Within r2SCAN meta-GGA, LiMg2AlS4 (I-4, #82) is found to have a unit cell volume (Z = 2) of 338.4 Å³ and a volume per atom of 21.15 Å³.
Within r2SCAN meta-GGA, Fe6GaTl (P4/mmm, #123) is found to have a unit-cell volume of 105.7 Å³, a number of atoms in the cell of 8 and a volume per atom of 13.21 Å³.
Na4GeNb2TeO12 (C2/m, #12) was studied in r2SCAN meta-GGA, where its unit cell volume (40 atoms) equals 528.8 Å³ and its volume per atom equals 13.22 Å³.
Sc2CBr (P63/mmc, #194) was studied in r2SCAN meta-GGA, where its unit-cell volume equals 135.8 Å³ and its number of atoms in the cell equals 8.
Within GFN1-xTB (tight binding), InGaAl4As6 (P3m1, #156) is found to have a unit cell volume of 271.8 Å³, a number of atoms in the cell of 12 and a volume per atom of 22.65 Å³.
Within HSE06 hybrid DFT, ScNbO3(TeO3) (P3) is found to have a unit-cell volume (9 atoms) of 115.9 Å³.
Within GGA-PBEsol, Mn2ZnGaGe2 (Cmcm, #63) is found to have a cell volume V (24 atoms) of 343.2 Å³.
Within r2SCAN+rVV10, Ti2Se (Pnnm, #58) is found to have a unit cell volume of 578.9 Å³ and a number of atoms in the cell of 36.
CsRuSe2 (Fddd) was studied in r2SCAN meta-GGA, where its unit cell volume equals 2081 Å³ and its number of formula units Z equals 16.
Within WC, LiNbRhIn (F-43m, #216) is found to have a volume of the unit cell (16 atoms) of 248.8 Å³ and a volume per atom of 15.55 Å³.
lead metatantalate (PbTa2O6) (C2/m, #12) was studied in HSE06 hybrid DFT, where its unit cell volume (Z = 2) equals 269.0 Å³.
BaTlP (Pnma, #62) was studied in r2SCAN meta-GGA, where its conventional cell volume (Z = 4) equals 378.4 Å³.